SrPd3Ga in P4/nmm was studied in HSE, where its calculated E$_g$ equals 0.0 eV.